Calculated properties

r²SCAN+rVV10 with HSE06 band edges predicts that F on S's site in Ta2PdS6 (space group C2/m) (site 4i at 0.34 0 0.46, in the growth that favours it most) has a ΔHf (EF = E_VBM + Eg/2) of 0.58 eV.

r²SCAN with HSE06 band edges gives an O-for-F substitution in MgAu₂F₈ (space group P2₁/c, no. 14) (4e site, x = 0.07, y = 0.1, z = 0.19, in the growth limit that most favours the defect) an E_f(q = +1, EF = E_VBM) of 2.09 eV, an E_f(q = 0, EF = E_VBM) of 2.15 eV and an E_f(q = -1, EF = E_VBM) of 5.72 eV.